Calculated properties

Tl4Tb3TmS8 [R-3m] by r2SCAN+rVV10 -> hole mass (in the ab plane) 0.60 m_e, hole mass (along c) 0.20 m_e
EuAg4Sb2 [R-3m] by r2SCAN meta-GGA -> log moment slope with log volume 0.06, hydrostatic bulk modulus 57.9 GPa
CaLa2MnO6 [R-3] by r2SCAN+U -> energy above hull 13 meV/atom, density 5.97 g/cm³
PtGaF6 [P-1] by r2SCAN meta-GGA -> field gradient Vzz (Ga) -8.64 ×10²¹ V/m², field gradient's asymmetry (Ga) 0.07, quadrupole coupling size (Ga) 35.7 MHz, highest NQR line (Ga) 17.9 MHz
Co2Ni5 [C2/c] by r2SCAN meta-GGA -> resistivity times mean free path along worst axis 9.29 ×10⁻¹⁶ Ω m², spin polarisation of current 80 %
Ba4IrAuBr2 [P2/m] by r2SCAN+rVV10 -> states at the Fermi level 0.66 per eV per atom
monoclinic HfO2, Si–F defect pair (Si_Hf–F_i) by r2SCAN meta-GGA (remark: Si_Hf–F_i(+2) can rearrange into a lower defect; the host may rearrange around Si_Hf–F_i(0); Si_Hf–F_i can rearrange into a lower defect; the host may rearrange around Si_Hf–F_i(+2)) -> transition level above valence band (+2/0) -0.30 eV
Cr4PdGaS8 [F-43m] by PBEsol+DMFT -> largest lasting moment of a d shell in the paramagnet 3.085 μB, largest instantaneous moment of a d shell 3.322 μB